Calculated properties

[r²SCAN+rVV10] Bi2O2Te (I4/mmm): volume per atom = 20.0 Å3/atom
[r²SCAN+rVV10] R3c BiFeO3(11-20) on Fd-3m Ge(110): shortest interatomic distance across the interface = 1.83 Å
[r2SCAN meta-GGA] tetragonal Al₂CoHf₂Ir₂Mg (P4̄m2): volume per atom = 15.7 Å3/atom
[r²SCAN+U] monoclinic BaBr₈Ga₂U (P2/m): E_f = -1.44 eV per atom